DFT results

## Lu6FeSb2 in P-62m
r2SCAN meta-GGA results
magnetic moment: 0.1 μ_B/atom

## CaIn2P2 in P-6m2
HSE06+D3 results
magnetic moment: 0.0 μ_B/atom

## Y4RhGa3 in Pmm2
r2SCAN meta-GGA results
magnetic moment: 0.1 μ_B/atom

## ordered Fe₂Ga₀.₅Al₀.₅Sn in Pmmm
DFT-LDA results
magnetic moment: 0.0 μ_B/atom

## ScPo in P6₃/mmc
r2SCAN meta-GGA results
magnetic moment: 0.0 μ_B/atom

## CeLiRbO₃ in Cmcm
r2SCAN meta-GGA results
magnetic moment: 0.0 μ_B/atom

## Co₂MnCrZr₂ in Cmcm, +1.5% (100) biaxial strain
HSE06 hybrid DFT results
remark: doubtful: it relaxed to a cell whose proportions differ from the given one's by over 8%
magnetic moment: 1.5 μ_B/atom

## Fe2Pt3Ni2 in Cm, -3% biaxial strain in the (010) plane
DFT-LDA results
magnetic moment: 1.0 μ_B/atom

## SnMgHo in I4/mmm
r2SCAN meta-GGA results
remark: 4f moments left out
magnetic moment: 0.0 μ_B/atom

## FeSr₂O₂F₂ in I4/mmm, uniaxially strained by -2.4% along [110]
r2SCAN meta-GGA results
magnetic moment: 0.5 μ_B/atom

## Pd₁₀Ba₂H in Cmm2
r2SCAN meta-GGA results
magnetic moment: 0.0 μ_B/atom

## VNbSe₄ in Pm, at the lattice parameters of NbMoSe₄
vdW-DF results
magnetic moment: 0.3 μ_B/atom